First-principles data

At the GGA-PBEsol level, TiSiC2 (R3m) (+1.6% uniaxial strain along [11-20]) (remark: doubtful) shows an effective mass of electrons of 0.77 m0.
According to r2SCAN+rVV10, Zn3TeO6 (R3) has an effective mass of electrons of 0.27 m0.
At the GGA-PBEsol level, antifluorite sodium telluride (external pressure of 4 GPa) shows an effective mass of electrons of 0.21 m0.
At the WC level, HfNiGe (F-43m) (-3.6% biaxial strain in the (001) plane) shows an effective mass of electrons of 0.67 m0.
According to optB88-vdW, BN (boron nitride) (P-6m2) ((0001) plane strained biaxially by -1.5%) has an effective mass of electrons of 0.79 m0.
At the GGA-PBEsol level, cubic strontium fluoride (Fm-3m) ((110) plane strained biaxially by -0.75%) shows an effective mass of electrons of 0.51 m0.
According to GLLB-SC, PbF2 (Fm-3m) has an effective mass of electrons of 0.74 m0.
At the r2SCAN+U level, InCrO3 (R3c) shows an effective mass of electrons of 0.42 m0.
According to r²SCAN, Mg2AsI (P6_3mc) has an effective mass of electrons of 0.48 m0.
According to DFT-LDA, ordered In0.5Al0.5Sb (P-4m2) (at the lattice parameters of GaAlSb2) has an effective mass of electrons of 0.27 m0.
At the GGA-PBE level, Cs3KBr4 (Pm-3m) shows an effective mass of electrons of 0.41 m0.
At the optB86b-vdW level, ordered Sc0.5In0.5N (R-3m) (under +5.4% shear between [0001] and [1-100]) shows an effective mass of electrons of 0.70 m0.
According to r2SCAN+rVV10, a two-dimensional crystal of ordered Sb2Se1.5Te1.5 (P2/m) (number of layers: 1) has an effective mass of electrons of 0.13 m0.
According to r2SCAN+rVV10, ZnSb2O4 (zinc antimonite) (I222) has an effective mass of electrons of 0.51 m0.
At the GGA-PBE level, ordered Hf0.5Zr0.5O2 (P-4m2) ((001) plane strained biaxially by -0.8%) shows an effective mass of electrons of 0.91 m0.
At the GGA-PBEsol level, Ga2AlP3 (P3m1) shows an effective mass of electrons of 0.37 m0.